Computed values

Within r2SCAN meta-GGA, bcc Pb is found to have a unit cell volume (2 atoms) of 61.33 Å³.